Computed values

When Sn2Ge2Si3C in Pm is calculated with GFN1-xTB (tight binding) (remark: doubtful: it includes the strain energy of another functional's geometry), the energy of mixing from Ge4Si3C and Sn4Si3C in the R3m structure is -137.5 meV/atom.